r2SCAN+rVV10 predicts that amorphous Si0.5P0.3K0.2O1.85 (remark: a learned potential made the glass) has a S_vib(300 K) of 2.03 k_B per atom and a zero-point energy of 98.1 meV per atom.

r2SCAN+rVV10 gives amorphous Nb0.53Ti0.47O2.265 (remark: a learned potential made the glass) a S_vib(300 K) of 2.20 k_B per atom and a zero-point energy of 73.4 meV per atom.

r2SCAN+rVV10 predicts that amorphous In73W17Al10 oxide (remark: a learned potential made the glass) has a S_vib(300 K) of 2.57 k_B per atom and a zero-point energy of 66.5 meV per atom.

DFT (r2SCAN) gives Al13Cu64La23 glass (remark: a learned potential made the glass) a S_vib(300 K) of 4.74 k_B per atom and a zero-point energy of 25.7 meV per atom.

r2SCAN+rVV10 predicts that amorphous Ge6Se11Te83 (remark: a learned potential made the glass) has a S_vib(300 K) of 6.06 k_B per atom and a zero-point energy of 17.7 meV per atom.

r2SCAN+rVV10 predicts that amorphous SiAlOxNy (Si:Al = 74:26, O:N = 92:8) (remark: a learned potential made the glass) has a S_vib(300 K) of 1.66 k_B per atom and a zero-point energy of 102 meV per atom.

r2SCAN+rVV10 gives amorphous Ge13Sb5Se82 (remark: a learned potential made the glass) a S_vib(300 K) of 5.16 k_B per atom and a zero-point energy of 25.8 meV per atom.

r2SCAN+rVV10 gives amorphous Y0.53Lu0.27Hf0.2O1.6 (remark: a learned potential made the glass) a S_vib(300 K) of 2.67 k_B per atom and a zero-point energy of 59.6 meV per atom.

DFT (r2SCAN) gives Co76P24 glass (remark: a learned potential made the glass) a S_vib(300 K) of 3.28 k_B per atom and a zero-point energy of 42.0 meV per atom.

r2SCAN+rVV10 gives amorphous AlBSiOxNy (Al:B:Si = 39:38:23, O:N = 53:47) (remark: a learned potential made the glass) a S_vib(300 K) of 1.37 k_B per atom and a zero-point energy of 113 meV per atom.

r2SCAN+rVV10 predicts that amorphous Zn0.53In0.47O1.235 (remark: a learned potential made the glass) has a S_vib(300 K) of 2.78 k_B per atom and a zero-point energy of 58.3 meV per atom.

DFT (r2SCAN) gives Co18Fe71Nb11 glass (remark: a learned potential made the glass; some cells are partly ordered) a S_vib(300 K) of 3.72 k_B per atom and a zero-point energy of 34.9 meV per atom.